DFT results

crystal & symmetry & functional & shear modulus [GPa] & Young's modulus [GPa] & Poisson ratio & density [g/cm³] & hydrostatic bulk modulus [GPa] & universal anisotropy index \\
\hline
tetragonal Sc$_2$Ir$_5$GeB$_2$ & P4/mbm & r2SCAN & 124 & 320 & 0.29 & 14.2 & 253 & 0.06 \\